Simulation summary

According to r2SCAN+rVV10 with HSE06 band edges, ZrGeO₄(001) covered by trigonal GeO₂(101̄1) has a VBO (GeO₂ relative to ZrGeO₄) of 0.164 eV.

At the r2SCAN+rVV10 with HSE06 band edges level, BiOI(001) covered by AlAs(100), coincidence cell 2 shows a VBO (AlAs relative to BiOI) of 1.71 eV and a CBO (AlAs relative to BiOI) of 1.68 eV.

At the r2SCAN+rVV10 with HSE06 band edges level, TbNiSb(110) covered by InSbS₃(001) (remark: 4f levels left out) shows a VBO (InSbS₃ relative to TbNiSb) of -1.80 eV and a CBO (InSbS₃ relative to TbNiSb) of -0.10 eV.

At the r2SCAN+rVV10 with HSE06 band edges level, cubic PbTiO₃(110) covered by ScAlN₂(110) [wurtzite (10-10)] shows a VBO (ScAlN₂ relative to PbTiO₃) of 0.82 eV and a CBO (ScAlN₂ relative to PbTiO₃) of 2.32 eV.